Crystal; Space group; Theory; Remark; Magnetic moment [μB/formula unit]
RbFeCoP₂; #119; DFT-r2SCAN; -; 0.00
VNCl; #65; DFT-HSE06; another spin order may be lower; 0.57
Mn₂InGa; #123; DFT-r2SCAN; another spin order may be lower; 7.16
DySCl; Pmmn; r2SCAN+rVV10; 4f moments left out; 0.00